Computed values

orthorhombic Ti3ZrN4 (space group Cmmm), isolated Cl impurity | r2SCAN | heat of solution of Cl on N's site 0.67 eV | heat of solution of Cl on N's site at saturation 3.19 eV | change of volume by one atom of Cl on N's site 12.2 Å³